At the r2SCAN level, AcRu2P2 (space group I4/mmm) shows a unit cell volume (Z = 2) of 188.0 Å³.
At the PBEsol level, Ba3Hg2P4 (space group C2/m) shows a volume of the conventional unit cell of 481.5 Å³, a number of formula units Z of 2 and a volume per atom of 26.75 Å³.
According to PET-OMat-S (machine-learned potential), LiAgSnSb2 (space group P-4m2) has a conventional cell volume (Z = 1) of 142.2 Å³.
At the PET-OMat-S (machine-learned potential) level, Cs2InBiBrCl5 (space group I4mm) shows a cell volume V of 787.2 Å³ and a number of formula units Z of 2.